First-principles data

| Crystal | Functional | Remark | Result |
|---|---|---|---|
| film of KBr(110) [Fm-3m] on Ge(110) [Fd-3m], lattice match 2 | r2SCAN+rVV10 | - | work of separation 0.268 J/m²; shortest distance across 2.67 Å; interface dipole -1.96 eV |
| film of YNi$_{2}$(110) [Fd-3m] on SrTl(110) [Pm-3m] | r2SCAN+rVV10 | - | work of separation 2.13 J/m²; shortest distance across 2.51 Å; contact potential 0.878 eV |
| brookite-type TiO$_{2}$(001) with an Os(0001) overlayer | r2SCAN+rVV10 | this method failed a lab check: a work of adhesion's change between two substrates | work of separation 1.48 J/m²; work of adhesion (at most twice the metal's surface energy) 1.48 J/m²; contact angle 126 degrees |
| film of MoTe$_{2}$(0001) [P6$_{3}$/mmc] on SnS(100) [Pnma] | r2SCAN+rVV10 | - | work of separation 0.383 J/m²; shortest distance across 3.60 Å; interface dipole 0.0282 eV |